calcium gallate (CaGa$_{2}$O$_{4}$) (P2$_{1}$/m, monoclinic) (ion: Ca, by: vacancy, directions: 1) was studied in r²SCAN (on a learned potential's structures, which DFT didn't relax again where its forces were small, with any size correction from that potential's own relaxations), where its Ca vacancy migration barrier equals 0.47 eV.